α-NaVO3 (C2/c), ion: Na, by: vacancy, directions: 1 / r²SCAN (on a learned potential's structures, which DFT didn't relax again where its forces were small, with any size correction from that potential's own relaxations) / migration barrier for Na by vacancies: 0.56 eV